First-principles data

vanadium tin oxide V$_6$Sn$_2$O (space group No. 225)
functional: PBEsol+DMFT
Sommerfeld parameter γ: 53.640 mJ/(mol K²)